First-principles data

Compound & Space group & System & Method & Result \\
\hline
orthorhombic Cu2 S1 Se2 Si1 & Cmc21, orthorhombic & - & N12 & hole mass (harmonic mean over directions) 0.737 m_e \\
Sc2Ge0.5Si1.5O7 & C2/m & random alloy & DFT (r2SCAN) & mean nearest neighbour distances (Ge–O) 1.74 Å; mean nearest neighbour distances (Si–O) 1.63 Å \\